Computed values

Ti3Pt (space group Pm-3n), +2% biaxial strain in the (111) plane, other dimensions held / r2SCAN (remark: without LO-TO splitting) / highest phonon wavenumber at q = 0 (without LO–TO splitting) 293 cm^-1
Pr-Cu-Al compound PrCu4Al8 (space group I4/mmm) / r2SCAN / ⟨V_Bader⟩(Pr) 20.1 Å³ / ⟨V_Bader⟩(Cu) 18.1 Å³ / ⟨V_Bader⟩(Al) 13.3 Å³
Cs-Na-Pt-Bi compound CsNaPtBi2 (space group Cmcm) / r2SCAN+rVV10 / Cs 5p orbital occupancy per atom 6.0 / band center ε_5p − E_VBM of occupied Cs states -9.44 eV / Pt 5d orbital occupancy per atom 9.2 / band center ε_5d − E_VBM of occupied Pt states -2.47 eV / Bi 6s orbital occupancy per atom 1.8 / band center ε_6s − E_VBM of occupied Bi states -10.76 eV
Mg-Ir-Ag compound Mg2IrAg2 (space group I4/mmm) / r2SCAN / phonon cutoff energy 41 meV
Ca-La-Rh compound CaLa2Rh9 (space group R-3m) / r2SCAN / ⟨V_Bader⟩(Ca) 12.9 Å³ / ⟨V_Bader⟩(La) 19.8 Å³ / ⟨V_Bader⟩(Rh) 18.0 Å³
chromium nickel phosphide (CrNiP) (space group Pnma), (010) surface plane, 7.0 Å thick layer / PBEsol+DMFT (remark: not the ground state) / computed E_g 0.0 eV
PON (space group I212121), electrons / HSE06 + spin-orbit coupling / Seebeck coefficient S at T = 600 K and doping concentration 1e+18 cm⁻³ -625 μV K⁻¹ / Seebeck coefficient S at T = 600 K and doping concentration 1e+19 cm⁻³ -429 μV K⁻¹ / Seebeck coefficient S at T = 600 K and doping concentration 1e+20 cm⁻³ -245 μV K⁻¹ / Seebeck coefficient S at T = 600 K and doping concentration 1e+21 cm⁻³ -100 μV K⁻¹
rubidium thallium copper oxide (RbTl2CuO2) (space group Pnnm) / HSE06 / computed E_g 1.1 eV